Rb2CdHgSb2 (P-6m2, no. 187) by r2SCAN -> unit-cell volume 224.7 Å³, number of formula units Z 1
Cu4NiSn (C2, no. 5) by PBEsol -> unit-cell volume 152.2 Å³, number of atoms in the cell 12, volume per atom 12.68 Å³